| crystal | method | result |
|---|---|---|
| cubic Dy2O3(110) covered by hexagonal Ho(0001), coincidence cell 2 | r2SCAN+rVV10 | shortest interatomic distance across the interface 2.14 Å; interface dipole potential step ΔV 2.32 eV |
| Pm-3m HoMg(111) on P-3m1 MgAl2C2(0001) | r2SCAN+rVV10 | shortest interatomic distance across the interface 2.49 Å; interface dipole potential step ΔV 0.48 eV |
| Fm-3m ThSe(100) on P4/nmm LaSF(001) | r2SCAN+rVV10 | shortest interatomic distance across the interface 2.85 Å; interface dipole potential step ΔV -1.49 eV |
| trigonal CaI2(0001) covered by hexagonal Ta2GaC(0001) | r2SCAN+rVV10 | shortest interatomic distance across the interface 2.98 Å; interface dipole potential step ΔV 1.49 eV |
| Cmc21 Si2N2O(100) on P21/c Bi2O3(010), fit 2 | r2SCAN+rVV10 | shortest interatomic distance across the interface 1.60 Å |
| tetragonal ZnCN2(110) covered by hexagonal PtSn(10-10) | r2SCAN+rVV10 | shortest interatomic distance across the interface 2.20 Å; interface dipole potential step ΔV -0.762 eV |
| cubic BaZrO3(110) covered by Heusler Co2MnGe(110) | r2SCAN+rVV10 | shortest interatomic distance across the interface 1.89 Å; interface dipole potential step ΔV 1.40 eV |
| tetragonal NbAs(001) covered by rhombohedral Ni3Se2(10-11) | r2SCAN+rVV10 | shortest interatomic distance across the interface 2.42 Å |